Computed values

Calculations on neutral V_{Zr} (13-fold site) in tetragonal Zr₄PdAg [P4/mmm, no. 123] (24-site supercell) with r2SCAN meta-GGA yield an average outward displacement of the defect's nearest neighbors of -0.043 Å and a maximum host-atom displacement Δr_max of 0.092 Å.
Calculations on neutral V_{Cd} (next to 1 Se and 3 Te) in monoclinic Cd₄HgSeTe₄ [Cm, no. 8] (30-site supercell) with r2SCAN meta-GGA yield an average outward displacement of the defect's nearest neighbors of -0.227 Å and a maximum host-atom displacement Δr_max of 0.264 Å.
With r2SCAN meta-GGA, we obtain for neutral Vac_{F} in cubic CsVF₃ (40-site supercell) an average outward displacement of the defect's nearest neighbors of -0.012 Å and a maximum host-atom displacement Δr_max of 0.054 Å.
With r2SCAN meta-GGA, we obtain for neutral Nb_{Ni} in tetragonal Nb₂PtNi [I4/mmm, no. 139] (36-site supercell) an average outward displacement of the defect's nearest neighbors of 0.068 Å and a maximum host-atom displacement Δr_max of 0.081 Å.
With r2SCAN meta-GGA, we obtain for neutral V_{Sr} in tetragonal strontium gallate [I4̄2d, no. 122] (28-site supercell) an average outward displacement of the defect's nearest neighbors of -0.060 Å and a maximum host-atom displacement Δr_max of 0.319 Å.
Calculations on neutral Se_{Sb} (3-fold site) in monoclinic Sb₂OSSe [C2/m, no. 12] (30-site supercell) with r2SCAN+D3(BJ) yield an average outward displacement of the defect's nearest neighbors of -0.040 Å and a maximum host-atom displacement Δr_max of 0.177 Å.
With r2SCAN meta-GGA, we obtain for neutral V_{Mg} (site 4 of 5) in hexagonal Mg₁₅Bi [P6̄m2, no. 187] (32-site supercell) an average outward displacement of the defect's nearest neighbors of -0.034 Å and a maximum host-atom displacement Δr_max of 0.103 Å.
Calculations on a neutral O vacancy in CaNi3O4 [Pm-3n] (32-atom cell) with r2SCAN meta-GGA yield an average outward displacement of the defect's nearest neighbors of -0.013 Å and a maximum host-atom displacement Δr_max of 0.047 Å.
With r2SCAN meta-GGA, we obtain for neutral Ba_{Na} in hexagonal Na₃Ba₃AsSb₂ [P6̄2m, no. 189] (27-site supercell) an average outward displacement of the defect's nearest neighbors of 0.087 Å and a maximum host-atom displacement Δr_max of 0.141 Å.
With r2SCAN meta-GGA, we obtain for neutral V_{Ti} (15-fold site) in orthorhombic Ti₃Ni₂Si₃ [Cmcm, no. 63] (48-site supercell) (remark: doubtful: the result may have an error that comes from the set-up or the analysis) an average outward displacement of the defect's nearest neighbors of -0.010 Å.
Calculations on neutral V_{Cs} (14-fold site) in orthorhombic Cs₂PtP₂ [Cmcm, no. 63] (30-site supercell) with r2SCAN meta-GGA yield an average outward displacement of the defect's nearest neighbors of -0.059 Å and a maximum host-atom displacement Δr_max of 0.471 Å.
Calculations on a neutral Po-on-Cd antisite in CdPo [F-43m] (32-atom cell) with r2SCAN meta-GGA yield an average outward displacement of the defect's nearest neighbors of 0.261 Å and a maximum host-atom displacement Δr_max of 0.261 Å.